Simulation summary

awaruite (FeNi3) was studied in r2SCAN, where its unit cell volume (Z = 1) equals 43.41 Å³.